We ran DFT-r2SCAN on Ca2Pd6Be (Fm-3m) and found that its phonon-limited resistivity at 300 K along the best direction in r2SCAN is 6.91 μΩ cm.